Computed values

r2SCAN+U predicts that Cs2PuCl5 [Pnma] has an energy above the convex hull of 1 meV atom⁻¹ and a ρ_calc of 3.98 g/cm³.
vdW-DF-C09 predicts that trigonal AsLiSn [No. 156] has an average DOS within approximately ±0.2 eV of the Fermi level of 0.150 states/eV per atom, a polycrystalline shear modulus in the Voigt-Reuss-Hill approximation of 14.53 GPa, a Young's modulus (Voigt–Reuss–Hill average) of 36.52 GPa, an elastic stiffness coefficient c11 of 71.78 GPa, an elastic stiffness coefficient c12 of 25.38 GPa and an elastic stiffness coefficient c13 of 15.78 GPa.
r2SCAN+rVV10 gives K2NaCaI5 [Cmc21] an average Bader volume of K of 23.3 Å3, an average Bader volume of Na of 10.6 Å3, an average Bader volume of Ca of 14.8 Å3 and an average Bader volume of I of 56.8 Å3.
DFT-HSE06 predicts that the 2p3/2 core orbital of aluminum in D022 vanadium trialuminide has a BE relative to E_F of 72.51 eV.
DFT-r2SCAN gives orthorhombic InMg6Rh5 [No. 71] a reflectivity (450 nm) of 53 %, a reflectivity (550 nm) of 64 %, a reflectivity (633 nm) of 66 % and a reflectivity (650 nm) of 65 %.
r2SCAN+rVV10 predicts that the hexagonal FeSb2Y6 (11-20) surface [No. 189] (top layer 2 Y, then FeSb2) has an electron work function of 3.08 eV.
DFT-HSE06 gives tetragonal Al5MgPt [No. 123] (remark: doubtful: it includes the strain energy of another functional's geometry) an enthalpy of formation of -0.40 eV per atom.
r2SCAN+rVV10 predicts that orthorhombic AuCdRbS2 [No. 54] has a hydrostatic pressure coefficient of the energy gap of -15.0 meV/GPa, a computed dE_g/d ln V of 0.36 eV, a computed hydrostatic deformation potential of the lowest direct gap (dE/d ln V) of -0.99 eV and a K of 24.1 GPa.
r2SCAN+U predicts that orthorhombic FeK5O4 [No. 61] has a separation of the two highest valence bands in the VBM spin channel of 0.00 eV.
DFT-r2SCAN predicts that monoclinic Ag2S2Se2SiSr [No. 5] has an electric field gradient V_zz at Si of 1.04 ×10²¹ V/m², a (V_xx − V_yy)/V_zz at the Si site of 0.49, an electric field gradient V_zz at Se of 22.2 ×10²¹ V/m², a (V_xx − V_yy)/V_zz at the Se site of 0.72, an electric field gradient V_zz at S of 9.57 ×10²¹ V/m² and a (V_xx − V_yy)/V_zz at the S site of 0.66.
MACE-MPA-0 (machine-learned potential) gives triclinic rubidium orthosilicate [No. 2] (-1% uniaxial strain along [100]) an E_strained − E_unstrained of 0.303 meV atom⁻¹ and a uniaxial tensile stress (negative in compression) of -0.461 GPa.
DFT-r2SCAN gives tetragonal Mo3Ta [No. 129] a computed electronic band gap E_g with SOC included of 0.00 eV.
r2SCAN+rVV10 shifted to the HSE06 gap predicts that triclinic Ag2Br8RbTe [No. 2] has a computed absorption onset relative to the band gap of 0.19 eV, an optical absorption edge at 10 μm⁻¹ (direct transitions only) of 0.55 eV, an α_direct at λ = 589 nm of 3.1 per μm and a limiting efficiency of a 0.5-micrometre-thick solar cell based on the direct absorption spectrum of 6.0 %.
DFT-r2SCAN gives monoclinic AgAuPd3 [No. 12] an electric field gradient V_zz at Ag of -1.18 ×10²¹ V/m² and a (V_xx − V_yy)/V_zz at the Ag site of 0.34.
DFT-r2SCAN gives C15 GdNi2 a rigidity modulus of 48.6 GPa, a Young modulus of 129 GPa, a Poisson coefficient of 0.33, a ρ_calc of 10 g/cm³, a K of 125 GPa and a universal anisotropic index of 0.20.
DFT-r2SCAN predicts that monoclinic HfSc2Se4 [No. 12] has a DOS at E_F with SOC of 0.20 per eV per atom.
r2SCAN+rVV10 predicts that Pm-3m CoAl(110) grown on Fm-3m Co2MnSi(110) has a work of interfacial separation of 5.35 J/m^2, a shortest nearest-neighbor distance across the interface of 2.42 Å and a contact potential of 0.218 eV.
DFT-PBEsol predicts that CuPt-ordered InAlP2 [R3m] (-1% biaxial strain in the (0001) plane) has a frequency of the lowest Γ-point optical mode (negative values denote imaginary frequencies) of 74.50 cm^-1, a mean κ_lat (T = 300 K) of 36.00 W m-1 K-1, a basal-plane (⊥ c) lattice thermal conductivity at T = 300 K of 39.97 W m-1 K-1, a κ_ph ∥ c at 300 K of 28.06 W m-1 K-1 and a directionally averaged lattice thermal conductivity at 300 K without isotope scattering of 36.13 W m-1 K-1.
DFT-r2SCAN gives orthorhombic AsCa2MgP [No. 36] (+0.8% biaxial strain in the (010) plane) a frequency of the lowest Γ-point optical mode (negative values denote imaginary frequencies) of 98.45 cm^-1, an orientationally averaged electronic relative permittivity ε_r,∞ of 7.412 and a static refractive index n(0) averaged over directions of 2.723.
DFT-r2SCAN predicts that rhombohedral As2Cu3KLi2 [No. 166] has a m_e* of 0.19 m_e.
DFT-r2SCAN predicts that trigonal BaCd2FeH8 [No. 164] has a 1s orbital population per H atom (occupied states) of 1.4 and a centroid of the occupied H 1s PDOS (E_VBM = 0) of -3.48 eV.
DFT-r2SCAN gives Cu2ScGaO4 [P-3m1] a B/G of 2.94, a longitudinal sound velocity of 6.55 km s⁻¹, a transverse speed of sound of 3.17 km s⁻¹, a Debye velocity of 3.56 km s⁻¹, a θ_D of 465 K and a minimum lattice thermal conductivity of 1.4 W m-1 K-1.
DFT-r2SCAN gives skutterudite cobalt triarsenide [No. 204] (at 600 K) a median mean free path Λ of thermal energy carriers of 79 nm, a thermal-conductivity-weighted median phonon group velocity of 3.2 km s⁻¹ and a median lifetime of heat-carrying phonons of 21 ps.
r2SCAN+rVV10 predicts that Tl2PbHfSe4 [C2/c] has a bulk modulus of 44 GPa.